{"compound": "ordered In0.5Ga0.5Bi", "space_group": "#122", "system": "(102) slab", "method": "RPBE", "remark": "on (102), C next to Ga, O to Bi and Ga", "transition-state energy for splitting CO2 in RPBE [eV]": 1.78}